Computed values

| formula | space group | theory | result |
|---|---|---|---|
| GeSi5 | #13 | MACE-MPA-0 (machine-learned potential) | volume of the conventional unit cell (12 atoms) 250.3 Å³; volume per atom 20.86 Å³ |
| Sc4Ru2In5 | #10 | DFT-r2SCAN | cell volume V (Z = 1) 232.5 Å³ |